Calculated properties

When PdSiGe (I-4m2, tetragonal) is calculated with PET-OMat-S (machine-learned potential), the lowest ω_opt(Γ) (< 0 if imaginary) is -34.07 cm^-1.